Calculated properties

Formula & Space group & Theory & Result & measured \\
\hline
LaMgAu2Ga2 & P-3m1 & r²SCAN & energy above hull (E$_{hull}$) 24 meV atom⁻¹; atomization energy per atom 3.74 eV atom⁻¹; density of states at the Fermi energy 0.47 per eV per atom; band-structure Sommerfeld coefficient γ$_{band}$ 6.60 mJ/(mol K²); ρ 9.29 g cm⁻³; formation energy with SOC -0.733 eV atom⁻¹ & - \\
Ga4 Pd1 Pt3 & R3 & r²SCAN & energy above hull (E$_{hull}$) 13 meV atom⁻¹; atomization energy per atom 4.75 eV atom⁻¹; density of states at the Fermi energy 0.21 per eV per atom; band-structure Sommerfeld coefficient γ$_{band}$ 4.00 mJ/(mol K²); ρ 13.57 g cm⁻³; formation energy with SOC -0.658 eV atom⁻¹ & - \\
Cu1 Ge4 La2 Pt1 & Amm2 & r²SCAN & energy above hull (E$_{hull}$) 2 meV atom⁻¹; atomization energy per atom 4.96 eV atom⁻¹; density of states at the Fermi energy 0.31 per eV per atom; band-structure Sommerfeld coefficient γ$_{band}$ 5.92 mJ/(mol K²); ρ 8.30 g cm⁻³; formation energy with SOC -0.839 eV atom⁻¹ & - \\
Nb8 Ni2 Pd1 Sb4 & I$\bar{4}$2m & r²SCAN & energy above hull (E$_{hull}$) 33 meV atom⁻¹; atomization energy per atom 5.34 eV atom⁻¹; density of states at the Fermi energy 0.69 per eV per atom; band-structure Sommerfeld coefficient γ$_{band}$ 24.4 mJ/(mol K²); ρ 8.89 g cm⁻³; formation energy with SOC -0.338 eV atom⁻¹ & - \\
Co1 Mn1 Sc1 Si2 & I$\bar{4}$m2 & r²SCAN & energy above hull (E$_{hull}$) 26 meV atom⁻¹; atomization energy per atom 4.89 eV atom⁻¹; density of states at the Fermi energy 0.40 per eV per atom; band-structure Sommerfeld coefficient γ$_{band}$ 4.70 mJ/(mol K²); ρ 5.01 g cm⁻³ & - \\
In1 La2 Rh5 Zn2 & P4/mbm & r²SCAN & energy above hull (E$_{hull}$) 52 meV atom⁻¹; atomization energy per atom 4.65 eV atom⁻¹; density of states at the Fermi energy 0.50 per eV per atom; band-structure Sommerfeld coefficient γ$_{band}$ 11.9 mJ/(mol K²); ρ 9.68 g cm⁻³ & - \\
Ba6Au3O & Cmc21 & r²SCAN & energy above hull (E$_{hull}$) 19 meV atom⁻¹; atomization energy per atom 3.56 eV atom⁻¹; density of states at the Fermi energy 0.80 per eV per atom; band-structure Sommerfeld coefficient γ$_{band}$ 18.9 mJ/(mol K²); ρ 6.01 g cm⁻³; formation energy with SOC -1.030 eV atom⁻¹ & - \\
ScRhSi2 & Pnma & r²SCAN & energy above hull (E$_{hull}$) 0.0 meV atom⁻¹; atomization energy per atom 5.65 eV atom⁻¹; density of states at the Fermi energy 0.17 per eV per atom; band-structure Sommerfeld coefficient γ$_{band}$ 1.56 mJ/(mol K²); ρ 5.61 g cm⁻³ & density 5.62 g/cm³ (ordered YZn3 type, from lattice constants, X-ray diffraction) \\
Ir3 V1 & Pm$\bar{3}$m & r²SCAN & energy above hull (E$_{hull}$) 19 meV atom⁻¹; atomization energy per atom 7.05 eV atom⁻¹; density of states at the Fermi energy 0.44 per eV per atom; band-structure Sommerfeld coefficient γ$_{band}$ 4.20 mJ/(mol K²); ρ 18.85 g cm⁻³; formation energy with SOC -0.533 eV atom⁻¹ & - \\
Co1 Ga1 Mn1 Rh1 & F$\bar{4}$3m & r²SCAN & energy above hull (E$_{hull}$) 33 meV atom⁻¹; atomization energy per atom 4.50 eV atom⁻¹; density of states at the Fermi energy 0.26 per eV per atom; band-structure Sommerfeld coefficient γ$_{band}$ 2.48 mJ/(mol K²); ρ 9.25 g cm⁻³ & - \\
Ba2 O6 Pa1 Zr1 & P4/mmm & r²SCAN & energy above hull (E$_{hull}$) 49 meV atom⁻¹; atomization energy per atom 6.82 eV atom⁻¹; density of states at the Fermi energy 0.43 per eV per atom; band-structure Sommerfeld coefficient γ$_{band}$ 10.0 mJ/(mol K²); ρ 6.99 g cm⁻³; formation energy with SOC -3.507 eV atom⁻¹ & - \\
Cu2 Ni1 P1 & R3m & r²SCAN & energy above hull (E$_{hull}$) 106 meV atom⁻¹; atomization energy per atom 4.10 eV atom⁻¹; density of states at the Fermi energy 0.42 per eV per atom; band-structure Sommerfeld coefficient γ$_{band}$ 3.96 mJ/(mol K²); ρ 7.47 g cm⁻³ & - \\
Ti5GaSi2 & I4/mcm & r²SCAN & energy above hull (E$_{hull}$) 43 meV atom⁻¹; atomization energy per atom 5.11 eV atom⁻¹; density of states at the Fermi energy 0.66 per eV per atom; band-structure Sommerfeld coefficient γ$_{band}$ 12.40 mJ/(mol K²); ρ 4.81 g cm⁻³ & - \\
Al16 Fe3 La4 & P4/mmm & r²SCAN & energy above hull (E$_{hull}$) 105 meV atom⁻¹; atomization energy per atom 4.10 eV atom⁻¹; density of states at the Fermi energy 0.31 per eV per atom; band-structure Sommerfeld coefficient γ$_{band}$ 16.8 mJ/(mol K²); ρ 4.28 g cm⁻³ & - \\
NiRuAs4 & P2/m & r²SCAN & energy above hull (E$_{hull}$) 42 meV atom⁻¹; atomization energy per atom 4.06 eV atom⁻¹; density of states at the Fermi energy 0.31 per eV per atom; band-structure Sommerfeld coefficient γ$_{band}$ 4.44 mJ/(mol K²); ρ 7.64 g cm⁻³ & - \\
Mn1 Pt5 Se1 & P4/mmm & r²SCAN & energy above hull (E$_{hull}$) 144 meV atom⁻¹; atomization energy per atom 5.16 eV atom⁻¹; density of states at the Fermi energy 0.35 per eV per atom; band-structure Sommerfeld coefficient γ$_{band}$ 5.74 mJ/(mol K²); ρ 16.2 g cm⁻³; formation energy with SOC -0.237 eV atom⁻¹ & - \\